First-principles data

triclinic C17H14S (P-1)
functional: r2SCAN+rVV10 shifted to the HSE06 gap
photon energy at which the direct absorption coefficient reaches 1 μm⁻¹: 4.18 eV
calculated excess of the optical onset over the energy gap: 0.18 eV
photon energy at which the direct absorption coefficient reaches 10 μm⁻¹: 4.23 eV
linear absorption coefficient (direct transitions, 589 nm): 0.00 per μm
ideal solar cell efficiency η (thickness L = 0.5 μm, direct absorption): 0.0 %

orthorhombic CuInSeS (I2_12_12_1)
functional: r²SCAN
distance to the convex hull: 5 meV per atom
crystal binding energy relative to isolated atoms: 3.54 eV/atom
density ρ: 5.26 g cm⁻³

orthorhombic silicon diselenide, 0.5 GPa
functional: HSE06+D3(BJ)
calculated VBM–CBM gap: 2.55 eV
observed: SiSe2 (phase not stated) at ambient pressure: band gap = 2.4 eV

tetragonal Ni4Pd5Cu (P4/mmm), double counting: fixed, bands: pbesol, kelvin: 600
functional: PBEsol+DMFT at 600 K with a fixed double counting, paramagnetic
DMFT spectral gap in the paramagnetic state: 0.0 eV
effective mass enhancement from dynamical mean-field theory: 2.03
Sommerfeld parameter γ per f.u. in dynamical mean-field theory (DMFT): 127.8 mJ/(mol K²)
largest long-time local moment (z component, paramagnetic DMFT): 0.51 Bohr magnetons
maximum instantaneous local moment along a single axis (DMFT): 1.07 Bohr magnetons

rhombohedral RuPt2Sn4 (R-3m), 119Sn Mössbauer spectrum
functional: r²SCAN
site-averaged isomer shift δIS (CaSnO3 or SnO2 reference): 1.90 mm/s

HfV2O7 (Pa-3), Sc substituting for Hf, 1 in 4
functional: HSE06
calculated largest spacing between adjacent energy levels near the Fermi level: 3.932 eV
calculated HOMO-LUMO energy gap ΔEHL: 0.000 eV
cell spin magnetic moment: 1 Bohr magnetons
largest single-site spin moment (m_max): 0.083 Bohr magnetons

rhombohedral GaCr12N6 (R-3), NM calculation
functional: r²SCAN
density ρ: 7.11 g cm⁻³
crystal binding energy relative to isolated atoms: 4.04 eV/atom
DOS(EF): 0.857 per eV per atom

Sr3Po2Se (P-3m1)
functional: HSE06
calculated smallest direct band-gap energy Eg,dir: 2.49 eV
calculated band gap with SOC: 1.38 eV
calculated smallest direct gap including spin–orbit coupling (SOC): 1.72 eV

(010)-oriented monoclinic ordered Cd0.25Zn0.75S surface (Cm), 3.9-Å-thick slab
functional: PBEsol
surface ionisation energy: 6.27 eV

YRhCu4 (Cmmm)
functional: r²SCAN
abs. cross section per particle volume (small sphere in water, 400–700 nm): 16 μm²/μm³
abs. cross section per particle volume (small sphere in water, 700–1350 nm): 3.6 μm²/μm³

orthorhombic Ag3Zn6Ga2BO12 (I222), (010) biaxial strain, ε = +0.75%
functional: SOGGA11
V/N: 12.3 A^3/atom

Cu3Sn2Pb (R32)
functional: PET-OMat-S (machine-learned potential)
E_form: 0.04 eV/atom

monoclinic Tl5NpS4 (C2/m)
functional: r2SCAN+rVV10
plasma energy: 1.23 eV
root-mean-square Fermi velocity: 2.93 ×10⁵ m/s
λ × ρ0: 103 ×10⁻¹⁶ Ω m²
minimum plasma frequency: 0.54 eV
maximum plasma energy ħω_p: 1.68 eV
best-axis ρλ: 52.5 ×10⁻¹⁶ Ω m²

monoclinic BaSb2S4 (P2_1/c)
functional: r2SCAN+rVV10
average Bader volume per Ba atom: 26.5 Å³
average Bader volume per Sb atom: 22.4 Å³
average Bader volume per S atom: 28.6 Å³

triclinic CuMnO2 (P-1), +2% [100] uniaxial strain, lateral dimensions fixed
functional: HSE06
remark: doubtful: two programs disagree under PBEsol
strain energy Es: 3.617 meV per atom

ScSb (Pm-3m)
functional: HSE06
calculated VBM–CBM gap: 0.00 eV

tetragonal ordered Hf0.2Zr0.8N (I4/mmm), Nb(Zr) defect (site 2 of 2), 12.5% Nb doping
functional: LDA (VWN)
electronic density of states near the Fermi level (within about 0.4 eV): 0.345 states/eV per atom

rhombohedral Ba3ZnO4 (R-3c), holes
functional: HSE06 + spin-orbit coupling
Seebeck coefficient at 900 K and a carrier concentration of 1e+18 cm⁻³: 803 μV K⁻¹
Seebeck coefficient at 900 K and a carrier concentration of 1e+19 cm⁻³: 604 μV K⁻¹
Seebeck coefficient at 900 K and a carrier concentration of 1e+20 cm⁻³: 407 μV K⁻¹
Seebeck coefficient at 900 K and a carrier concentration of 1e+21 cm⁻³: 213 μV K⁻¹

alpha-zinc chloride, conduction electrons
functional: HSE06 + spin-orbit coupling
Seebeck coefficient at 300 K and a carrier concentration of 1e+18 cm⁻³: -383 μV K⁻¹
Seebeck coefficient at 300 K and a carrier concentration of 1e+19 cm⁻³: -194 μV K⁻¹
Seebeck coefficient at 300 K and a carrier concentration of 1e+20 cm⁻³: -59 μV K⁻¹

(111)-oriented orthorhombic MnAl6 surface
functional: r²SCAN
surface energy σ: 1.19 J/m^2

rhombohedral LaBr2 (lanthanum dibromide) (R3m), +2.4% biaxial strain parallel to (0001), zero out-of-plane strain
functional: rVV10
avg. Fermi velocity vF: 0.950 10⁵ m/s
strain energy Es: 7.693 meV per atom
half-trace of the in-plane stress tensor (compression negative): 1.370 GPa

Na4CdTl3 (P-4m2)
functional: r²SCAN
calculated VBM–CBM gap: 0.00 eV

monoclinic Ba2CuPO (P2_1/m), for T = 300 K
functional: r²SCAN
ω at 50% κph accumulation: 35 cm^-1
ω at 90% κph accumulation: 97 cm^-1

LuNi2B2C (I4/mmm), +1.5% uniaxial strain along [001]
functional: AM05
V/N: 10.3 A^3/atom